{"compound": "barium titanium oxide", "space_group": "R3̄, #148", "method": "HSE06", "unit-cell volume (hexagonal axes) [Å³]": 430.2, "number of formula units Z": 6, "volume per atom [Å³]": 14.34}
{"compound": "NiCo₄Te₄", "space_group": "P1̄, #2", "method": "r²SCAN", "unit cell volume [Å³]": 340.9, "number of atoms in the cell": 18}
{"compound": "half-Heusler ZrPdSn", "method": "PBE", "volume of the unit cell (12 atoms) [Å³]": 261.0}
{"compound": "C₂SiN₄", "space_group": "Pm, #6", "method": "PBEsol", "unit cell volume [Å³]": 104.2, "number of formula units Z": 2}
{"compound": "LaYGeI₂", "space_group": "P2/m, #10", "method": "LDA", "unit cell volume [Å³]": 329.1, "number of formula units Z": 2, "volume per atom [Å³]": 32.91}
{"compound": "Zr2Fe3Ga", "space_group": "P63/mmc", "method": "PBE", "unit cell volume (12 atoms) [Å³]": 178.5}
{"compound": "TlBr₂", "space_group": "I4₁/a, #88", "method": "PBE", "cell volume [Å³]": 946.8, "number of formula units Z": 8}
{"compound": "Au2In", "space_group": "P63/mmc", "method": "PBE", "unit-cell volume (Z = 2) [Å³]": 118.1, "volume per atom [Å³]": 19.68}
{"compound": "Ba₂Zn₂As₂O", "space_group": "P4̄m2, #115", "method": "r²SCAN+rVV10", "unit cell volume [Å³]": 162.3, "number of formula units Z": 1}
{"compound": "Sc₆P₄SeS", "space_group": "C2, #5", "method": "PBEsol", "volume of the conventional unit cell (24 atoms) [Å³]": 437.2, "volume per atom [Å³]": 18.21}
{"compound": "Au2Ga2SSe3", "space_group": "C2", "method": "PBEsol", "unit-cell volume [Å³]": 364.9, "number of formula units Z": 2, "volume per atom [Å³]": 22.80}
{"compound": "rhombohedral bismuth(III) telluride", "method": "r²SCANh", "unit-cell volume (hexagonal axes) [Å³]": 545.1, "number of atoms in the cell": 15}
{"compound": "W2Se3Te", "space_group": "P2/m", "method": "rVV10", "unit cell volume [Å³]": 272.5, "number of formula units Z": 2}
{"compound": "hexagonal rubidium manganese trichloride", "method": "r²SCAN+U+rVV10", "conventional cell volume (30 atoms) [Å³]": 777.9, "volume per atom [Å³]": 25.93}
{"compound": "ErMoN2", "space_group": "R-3m", "method": "PBEsol", "remark": "not the ground state", "unit cell volume (hexagonal axes, 12 atoms) [Å³]": 135.1}
{"compound": "cubic cesium tin triiodide", "space_group": "Pm3̄m, #221", "method": "MACE-MPA-0 (machine-learned potential)", "unit-cell volume [Å³]": 248.4, "number of formula units Z": 1}
{"compound": "NaLiAgSb", "space_group": "F4̄3m, #216", "method": "PET-MAD-S 1.6 (machine-learned potential)", "cell volume [Å³]": 321.1, "number of formula units Z": 4, "volume per atom [Å³]": 20.07}
{"compound": "Cu₂Ni", "space_group": "I4/mmm, #139", "method": "PBE", "unit cell volume [Å³]": 69.14, "number of formula units Z": 2, "volume per atom [Å³]": 11.52}
{"compound": "LuPtIn", "space_group": "P6̄2m, #189", "method": "r²SCAN", "unit cell volume (9 atoms) [Å³]": 187.6}
{"compound": "BaCuCrF₆", "space_group": "C2, #5", "method": "PBEsol", "cell volume [Å³]": 283.5, "number of atoms in the cell": 18}
{"compound": "AlMo", "space_group": "P4/mmm, #123", "method": "PBE", "unit cell volume [Å³]": 30.79, "number of formula units Z": 1}
{"compound": "Zn4Sn3SiP8", "space_group": "C2", "method": "PBEsol", "volume of the unit cell [Å³]": 684.0, "number of formula units Z": 2}
{"compound": "Mn₂FeCo₅", "space_group": "I4/mmm, #139", "method": "PBEsol", "unit cell volume (16 atoms) [Å³]": 178.2, "volume per atom [Å³]": 11.14}
{"compound": "Mg₂Pd₈Ga", "space_group": "C2/m, #12", "method": "r²SCAN", "volume of the conventional unit cell (Z = 2) [Å³]": 332.0, "volume per atom [Å³]": 15.09}